First-principles data

[SevenNet-0 (machine-learned potential)] Ta₃V₂N₅ (space group P6̄m2): formation energy = -1.0 eV per atom
[r2SCAN+U] Li₂Mn₂CrO₆ (space group P2₁): formation energy = -2.1 eV per atom
[DD-RSH-CAM] C₁₀H₁₄Cu₂I₂N₄Se₂ (space group P2₁/c), V_H defect, 4e (0.42, 0.17, 0.08): transition level above valence band (0/-1) = 3.13 eV, transition level below conduction band (0/-1) = 1.81 eV
[r2SCAN with spin–orbit coupling] Ti₂CoNi (space group P4/mmm): orbital moments (spins along b, Co) = 0.042 μB, orbital moments (spins along a, Ti) = 0.003 μB, orbital moments (spins along a, Co) = 0.042 μB
[HSE06] Ba₃Sc₂ZrO₉ (space group P3̄m1): calculated gap of one spin = 5.79 eV
[r²SCAN] Ca₄MgAl₂Si₃O₁₄ (space group P1): electronic permittivity = 2.79, ionic permittivity = 7.57, refractive index = 1.67, birefringence = 0.006, reflectance below the gap = 0.063, electronic polarisability = 27.0 Å³ per formula unit; vs lab value: Ca4MgAl2Si3O14 (phase not stated): refractive index = 1.653 (at 589 nm, in the basal plane)
[HSE06] LaTiTaO6 (space group P-31c), +0.5% biaxial strain in the (0001) plane: calculated band gap = 5.2 eV
[r²SCAN] Zr2TiPt (space group P4/mmm): volume = 19 Å³ per atom
[HSE06] Cu₃Se₂Cl₂ (space group P2/m): sizes of the largest moments within atomic spheres (Cu) = 0.15 μB
[r²SCAN] LaMg₂AuGe (space group I4mm) (remark: metallic, and in good metals electrons carry most of the heat): bulk over shear modulus = 1.70, longitudinal sound speed = 4.34 km/s, transverse sound speed = 2.49 km/s, mean sound speed = 2.77 km/s, Debye temperature = 291 K, minimum lattice thermal conductivity = 0.65 W/(m K)
[HSE06] CuNbMoTe₄ (space group Pbcm): volume = 24 Å³ per atom
[r²SCAN] h-BaTiO₃, (101̄2) surface plane: surface energy = 1.2 J/m²
[r²SCAN] CsIrPoO₆ (space group Imma): mean Bader charge (Cs) = 0.92 e, mean Bader charge (Ir) = 2.28 e, mean Bader charge (Po) = 2.80 e, mean Bader charge (O) = -1.00 e
[HSE06] MnPt₂ (space group Immm), lattice fixed to that of VPt₂: lowest optical phonon at the zone centre (negative if imaginary) = 98.64 cm⁻¹
[SOGGA] Co2ZrSi2 (space group I4/mmm), Mg substituting for Co, 1 in 10: density of states within about 0.4 eV of the Fermi level = 0.583 states/eV per atom
[HSE06] PbGaAlO4 (space group P4/nbm): lowest optical phonon at the zone centre (negative if imaginary) = -79.31 cm⁻¹